compound	symmetry	method	bulk elastic modulus [GPa]	expt.
terbium nickel bromide (Tb6NiBr10)	No. 2	r2SCAN+rVV10	24	-
orthorhombic holmium cobaltite	-	DFT-r2SCAN	228	-
YRh3B2	P6/mmm	DFT-r2SCAN	225	-
ZrRhPdCo intermetallic	No. 47	DFT-PBEsol	201	-
sodium lanthanum sulfate (NaLa(SO4)2)	No. 2	r2SCAN+rVV10	73	-
ZrCo2Al intermetallic	No. 221	MACE-MPA-0 (machine-learned potential)	156	-
strontium calcium oxide (Sr3CaO4)	No. 65	DFT-r2SCAN	98	-
LaRh2Ga2 intermetallic	No. 129	DFT-r2SCAN	126	-
Ba2Pt3 intermetallic	No. 166	DFT-PBEsol	68	-
V4Pt2CN	No. 164	DFT-r2SCAN	249	-
TlGeS2	Pnma	r2SCAN+rVV10	24	-
α-manganese(II) orthosilicate	-	MS2	129	bulk modulus = 131 GPa (olivine)
MgNb4Ir5	P4/mmm	DFT-r2SCAN	231	-
Hf2MnFeIr2Al2	No. 115	rVV10	192	-
lanthanum tin bismuth telluride (La4SnBiTe2)	No. 10	r2SCAN+rVV10	54	-
hafnium ruthenium silicide (HfRu2Si2)	No. 139	DFT-r2SCAN	210	-